| Formula | Space group | Theory | NN Pt–Ge separation [Å] | NN Pt–Al separation [Å] | Smallest platinum–platinum separation d_min [Å] |
|---|---|---|---|---|---|
| tetragonal Pt₅AlGe | P4/mmm | r²SCAN | 2.53 | 2.76 | 2.76 |